Simulation summary

[r2SCAN] BaSrZn2Ge2 (P-3m1) (remark: doubtful): phonon-limited basal-plane resistivity at room temperature = 63.40 μΩ cm, ρph(300 K) along c = 285.9 μΩ cm, EPC constant λ = 0.196, electronic mean free path at room temperature = 9.534 nm
[PBEsol] BaZnSi (P-6m2) (remark: doubtful): phonon-limited basal-plane resistivity at room temperature = 90.09 μΩ cm, ρph(300 K) along c = 435.2 μΩ cm, EPC constant λ = 0.377, electronic mean free path at room temperature = 8.503 nm
[PBEsol] Al3N2As (I-4m2) (remark: doubtful): phonon-limited basal-plane resistivity at room temperature = 99.84 μΩ cm, ρph(300 K) along c = 362.1 μΩ cm, EPC constant λ = 0.534, electronic mean free path at room temperature = 5.777 nm
[r2SCAN] PtCu5 (P-62m): phonon-limited basal-plane resistivity at room temperature = 3.421 μΩ cm, ρph(300 K) along c = 4.258 μΩ cm, EPC constant λ = 0.166, electronic mean free path at room temperature = 24.90 nm
[r2SCAN] La2AsSe (R-3m): phonon-limited basal-plane resistivity at room temperature = 19.39 μΩ cm, ρph(300 K) along c = 19.70 μΩ cm, EPC constant λ = 0.251, electronic mean free path at room temperature = 10.08 nm